At the r²SCAN+rVV10 with HSE06 band edges level, a La2Hf2O7 (110)/AlSb (110) stack shows an Ev(La2Hf2O7) - Ev(AlSb) of -2.97 eV and an Ec(La2Hf2O7) - Ec(AlSb) of 1.38 eV.
At the r²SCAN level, LaAgZn (space group Imm2) shows an elastic stiffness constant C44 of 14.5 GPa, an elastic stiffness constant C55 of 20.3 GPa and an elastic stiffness constant C66 of 14.5 GPa.
According to r²SCAN+rVV10, ordered Hf0.5Zr0.5S3 (space group Pm, No. 6) has a cell volume per atom of 21 Å3/atom.
At the r²SCAN level, BiIrO4 (space group P21/c, No. 14) shows a total magnetic moment per atom of 0.0 μB per atom.
At the r²SCAN level, Sc2FeGeSi (space group C2/m, No. 12) shows an elastic stiffness constant C46 of 1.7 GPa.
At the WC level, Mg5Si (space group P-62m, No. 189) (remark: doubtful) shows a density of states within about 0.2 eV of the Fermi energy of 0.394 states/eV per atom.
At the r²SCAN level, the (110) surface plane of WPd3Cu2 (space group P4/mmm, No. 123) (5.9 Å thick layer) shows an avg. NN distance rNN of 2.608 angstrom, a distance between the top and bottom atomic planes of the slab of 4.005 angstrom and a minimum nearest-neighbour distance of 2.554 angstrom.
At the HSE06+SOC level, n-type carriers in KYSiS4 (space group P21, No. 4) shows a 600 K Seebeck coefficient when doped to 1e+18 carriers per cubic centimeter of -640 uV/K, a 600 K Seebeck coefficient when doped to 1e+19 carriers per cubic centimeter of -442 uV/K, a 600 K Seebeck coefficient when doped to 1e+20 carriers per cubic centimeter of -244 uV/K and a 600 K Seebeck coefficient when doped to 1e+21 carriers per cubic centimeter of -64 uV/K.
At the r²SCAN level, Sc2Mg3Pd4 (space group P-3m1, No. 164) (remark: elastically unstable) shows an elastic stiffness constant C11 of 146 GPa, an elastic stiffness constant C12 of 93.7 GPa, an elastic stiffness constant C13 of 58.9 GPa, an elastic stiffness constant C33 of 154 GPa, an elastic stiffness constant C44 of 17.5 GPa and an elastic stiffness constant C14 of 25.9 GPa.
According to MEAM (force field), B19 TiPt (space group Pmma) (+4.5% uniaxial strain along [001]) has a minimum optical phonon frequency ω_min at the Γ point (imaginary modes negative) of 97.51 cm^-1.
According to r²SCAN+U, Sr2YbCu2O4Cl2 (space group I4/mmm, No. 139) has a Vzz(Cl) of -0.42 ×10²¹ V/m², a Cl quadrupolar asymmetry parameter ηQ of 0.06, a magnitude of the Cl quadrupole coupling constant of 0.839 MHz and a highest-frequency Cl NQR line of 0.420 MHz.
According to r²SCAN, Cs3AlO3 (space group P21/c, No. 14) has a hull distance of 0.0 meV per atom, a cohesive energy Ec of 4.11 eV/atom and a mass density of 4.75 g/cc.
According to r²SCAN, BaPt4Si4 (space group I4/m, No. 87) has a L* of 71, a CIELAB a* of -1, a CIELAB b* of -7 and a C* (CIELAB color) of 7.
At the r²SCAN level, CsRb3Au4 (space group Pmm2) shows a cell volume per atom of 37 Å3/atom.
According to r²SCAN, La2Ni5Si3 (space group Ibam, No. 72) has a ΔEf of -0.6 eV/atom.
According to r²SCAN+rVV10 with HSE06 band edges, an AlGaAs2 (001) [zincblende (100)]/TiO2 (100) (P42/mnm) stack has an Ev(AlGaAs2) - Ev(TiO2) of 2.92 eV and an Ec(AlGaAs2) - Ec(TiO2) of 1.29 eV.
At the PET-OMAD-S+D3(BJ) (machine-learned potential) level, CsLuTe2 (space group R-3m, No. 166) shows a Voigt–Reuss–Hill shear modulus of 16.52 GPa, a VRH Young's modulus of 42.24 GPa, a C11 of 48.29 GPa, a C12 of 15.33 GPa, a C13 of 25.50 GPa and a C33 of 64.23 GPa.
According to r²SCAN+rVV10, non-crystalline Ga2O3-In2O3-ZnO (27.3 mol% Ga2O3 and 24.2 mol% In2O3, balance ZnO) (remark: a learned potential made the glass) has an ion-clamped dielectric constant of 4.02 and a static dielectric constant of 14.2.
According to r²SCAN, Zr8C5 (space group P4332, No. 212) has a cell volume per atom of 16 Å3/atom.
According to r²SCAN, HoYN2 (space group R-3m) has a m*_DOS (electrons) of 0.61 m0, an effective density of states in the conduction band at 300 K of 1.2e+19 cm^-3, a hole effective mass mh* of 0.49 m0, an effective hole mass for density of states calculations of 1.2 m0, a Nv at 300 K of 3.3e+19 cm^-3 and an energy offset between the first and second valence bands of 0.00 eV.
At the GGA-PBEsol level, ordered Sr2Zn0.5Cd0.5Bi2 (space group Cm, No. 8) (+3.6% equibiaxial strain in (001)) (remark: without LO-TO splitting) shows a maximum zone-center phonon frequency (no LO-TO splitting) of 154 cm^-1.
According to r²SCAN, Ca7TiN6 (space group Ibam) has an elastic stiffness constant C44 of 51.8 GPa, an elastic stiffness constant C55 of 42.5 GPa and an elastic stiffness constant C66 of 46.8 GPa.
According to HSE06, KLiReF6 (space group P-31c) has a theoretical lowest direct bandgap of 5.57 eV.
According to r²SCAN+SOC, holes in Sr2BiSbO6 (space group C2/m, No. 12) has a 300 K Seebeck coefficient when doped to 1e+18 carriers per cubic centimeter of 618 uV/K, a 300 K Seebeck coefficient when doped to 1e+19 carriers per cubic centimeter of 420 uV/K, a 300 K Seebeck coefficient when doped to 1e+20 carriers per cubic centimeter of 226 uV/K and a 300 K Seebeck coefficient when doped to 1e+21 carriers per cubic centimeter of 62 uV/K.